DFT results

r²SCAN+U gives BiCu₂O₆P (space group Pnma) a magnetic moment of 0.00 μB/formula unit.

DFT-LDA gives the molybdenum rhenium telluride MoReTe₄ (space group P6̄m2) a net magnetic moment per f.u. of 0.00 μ_B.

r2SCAN meta-GGA gives KIO₃ (space group R3c) a net magnetic moment of 0.00 μB per formula unit.

r²SCAN+rVV10 predicts that the francium gold uranium selenide FrAuUSe₃ (space group Cmcm) has a magnetic moment of 2.00 μB per formula unit.

r2SCAN meta-GGA predicts that the titanium telluride Ti₃Te (space group I4̄) has a total spin moment of 0.18 μB per formula unit.

DFT-LDA gives the iron palladium nickel silicide Fe₂Pd₅Ni₂Si (space group P4/mmm) (remark: another spin order may be lower) a magnetic moment per formula unit of 8.04 μB.

LDA+SOC predicts that MnCo4Al2In (space group Pmmm) (remark: another spin order may be lower) has a net magnetic moment of 4.33 μB/formula unit.

r2SCAN meta-GGA gives the barium nickel niobium oxide Ba₃NiNb₂O₉ (space group P3̄m1) a total magnetic moment of 0.00 μB per formula unit.

r2SCAN meta-GGA predicts that Mg2Ga (space group P-62c) has a magnetic moment of 0.00 μB/formula unit.

r²SCAN+rVV10 predicts that Cs4InI5 (space group P4) has a total magnetic moment per formula unit of 0.00 μB.

DFT (PBEsol) predicts that CoNi6 (space group C2/m) (remark: another spin order may be lower) has a magnetic moment of 5.41 μB per formula unit.

r2SCAN meta-GGA predicts that the molybdenum iron boride MoFe₂B₄ (space group Immm) has a net magnetisation of 0.00 μB per formula unit.

r2SCAN meta-GGA predicts that the cesium yttrium indium hydride Cs₂YInH₆ (space group Fm3̄m) has a net moment per formula unit of 0.00 μB.

r²SCAN+rVV10 predicts that CuDyOSe (space group P4/nmm) (remark: 4f moments left out) has a total spin moment of 0.00 μB/formula unit.

HSE06 hybrid DFT predicts that AlLiSiO₄ (space group I4̄) has a net magnetic moment of 0.00 μB per formula unit.

r²SCAN+rVV10 predicts that the yttrium magnesium arsenide YMg₃As₃ (space group R3m) has a total spin moment per formula unit of 0.00 μB.

MS1 gives MnCo2Ni (space group P4/mmm) (remark: another spin order may be lower) a net magnetic moment of 7.89 μB per formula unit.

r2SCAN meta-GGA predicts that CuLa₃O₄N (space group C2/m) has a net moment of 0.00 μB/formula unit.

r2SCAN meta-GGA gives the aluminum silicide AlSi (space group I4/mmm) a net moment per formula unit of 0.00 μB.

r2SCAN meta-GGA gives InTiSe2 (space group R-3m) a total spin moment of 0.2 μB per formula unit.

r2SCAN meta-GGA predicts that anti-Ruddlesden-Popper Ca₄Sb₂O has a magnetic moment per formula unit of 0.00 μB.

r²SCAN+rVV10 gives the promethium bromide PmBr₃ (space group R3̄) (remark: 4f moments left out) a magnetic moment of 0.00 μB per formula unit.

vdW-DF-cx gives Heusler Rh2MnSn (space group Fm-3m) (remark: in its own antiferromagnetic order) a total spin moment per formula unit of 0.00 μB.

r2SCAN meta-GGA gives the tungsten aluminum boride W₃AlB₃ (space group Cmcm) a net magnetic moment of 0.00 μB/formula unit.

r²SCAN+rVV10 gives intermetallic PtCo₅ (space group P6̄2m) a magnetic moment per formula unit of 9.46 μB.

r2SCAN meta-GGA predicts that the lithium cobalt tin oxide LiCoSnO₄ (space group Imma) has a total spin moment of 0.00 μB per formula unit.

PBEsol+SOC gives intermetallic SmCoSn (space group P4/nmm) (remark: another spin order may be lower) a total magnetic moment of 6.59 μB per formula unit.

r2SCAN meta-GGA gives the samarium yttrium palladium antimonide Sm₃Y₂Pd₂Sb (space group I4̄2m) (remark: 4f moments left out) a net magnetic moment of 0.00 μB per formula unit.

r²SCAN+rVV10 gives SnZnCuAgO₄ (space group I4̄) a total spin moment per formula unit of 0.00 μB.

r2SCAN meta-GGA predicts that KHS (space group P21/m) has a total spin moment per formula unit of 0.00 μB.

r2SCAN meta-GGA predicts that the zirconium lead oxide Zr₅Pb₃O (space group P6₃/mcm) has a total spin moment of 0.00 μB per formula unit.

r2SCAN meta-GGA gives the yttrium fluoride YF₃ (space group P6₃/m) a net moment of 0.00 μB/formula unit.